Compound	Symmetry	Functional	Mean Bader charge (Ag) [e]	Mean Bader charge (H) [e]	Mean Bader charge (C) [e]	Mean Bader charge (O) [e]	Mean Bader charge (S) [e]	Mean Bader charge (F) [e]
triclinic C₂₀H₂₂Ag₂F₁₂O₄S₄	P1̄	r²SCAN+rVV10	0.55	0.07	0.52	-1.20	-0.02	-0.68